Hf2InC (#160) / r2SCAN meta-GGA / electric field gradient (EFG) V_zz at indium nuclei -25.5 ×10²¹ V/m² / quadrupole asymmetry parameter for indium 0.00 / magnitude of C_Q(In) 475 MHz / highest NQR transition frequency for In 79.2 MHz / electric field gradient (EFG) V_zz at carbon nuclei 0.24 ×10²¹ V/m² / quadrupole asymmetry parameter for carbon 0.00
BaBi2Al2O7 (#155), (0001) in-plane biaxial strain of -0.75% / DD-PBE0 / computed band gap E_g 5.7 eV